Crystal & Symmetry & Method & Result \\
\hline
ScTiIn$_{2}$ & P4/mmm & r2SCAN & magnitude of the Ti quadrupole coupling constant 0.270 MHz; max. NQR freq. (Ti) 0.058 MHz; zz component of the In electric-field-gradient tensor in its principal axis system -14.5 ×10²¹ V/m²; EFG asymmetry parameter η at the In site 0.04; magnitude of the In quadrupole coupling constant 271 MHz; max. NQR freq. (In) 45.2 MHz \\
LiSr$_{3}$Bi$_{2}$H & Pnma & r2SCAN+rVV10 & magnitude of the H quadrupole coupling constant 0.0022 MHz; max. NQR freq. (H) 0.0017 MHz \\
CuGaAl$_{4}$ & C2/m & r2SCAN & magnitude of the Ga quadrupole coupling constant 13.7 MHz; max. NQR freq. (Ga) 7.55 MHz \\
C$_{17}$H$_{17}$NO$_{2}$S & P-1 & r2SCAN+rVV10 & magnitude of the S quadrupole coupling constant 10.6 MHz; max. NQR freq. (S) 5.34 MHz \\